DFT results

monoclinic InSe (space group C2/m)
functional: r²SCAN+rVV10
unit cell volume (Z = 4): 214.3 Å³

Ag$_{3}$CaSr (space group Cmcm)
functional: PBEsol
cell volume V: 514.4 Å³
number of formula units Z: 4
volume per atom: 25.72 Å³

GaGeS$_{3}$ (space group P$\bar{3}$1m)
functional: PET-MAD-S 1.6+D3(BJ) (machine-learned potential)
volume of the conventional unit cell: 203.0 Å³
number of atoms in the cell: 10

CdCs$_{2}$Se$_{8}$Sn$_{3}$ (space group P2$_{1}$2$_{1}$2$_{1}$)
functional: optB88-vdW
conventional cell volume (56 atoms): 1901 Å³
volume per atom: 33.95 Å³

N$_{2}$NbTi (space group P4/mmm)
functional: PET-OMAD-S (machine-learned potential)
unit cell volume: 39.88 Å³
number of atoms in the cell: 4
volume per atom: 9.970 Å³

rock-salt InN (space group Fm-3m)
functional: r²SCAN
cell volume (Z = 4): 100.8 Å³

HfS$_{6}$Zr$_{2}$ (space group Immm)
functional: PBEsol
cell volume V (Z = 2): 353.1 Å³

MgAg2TiSe4 (space group I-4)
functional: r²SCAN
unit cell volume: 417.1 Å³
number of atoms in the cell: 16

CLu$_{2}$NiO$_{2}$ (space group Immm)
functional: r²SCAN+rVV10
conventional cell volume (Z = 2): 162.4 Å³

BaCaSb (space group P4/nmm)
functional: r²SCAN
volume of the unit cell: 223.6 Å³
number of formula units Z: 2

AlTi$_{2}$ (space group P6$_{3}$/mmc)
functional: LDA
conventional cell volume (Z = 2): 93.53 Å³

SrPt2Sb2 (space group P4/nmm)
functional: r²SCAN+rVV10
cell volume V (10 atoms): 230.8 Å³

Al$_{2}$Pd$_{3}$Y (space group P6/mmm)
functional: optB88-vdW
cell volume V: 106.5 Å³
number of atoms in the cell: 6
volume per atom: 17.75 Å³

AsInSr (space group P3m1)
functional: WC
unit cell volume: 88.34 Å³
number of formula units Z: 1

H4NF (space group P-43m)
functional: r²SCAN
cell volume V: 34.67 Å³
number of formula units Z: 1

CoMgMnNi (space group F$\bar{4}$3m)
functional: PBEsol
conventional cell volume: 192.2 Å³
number of formula units Z: 4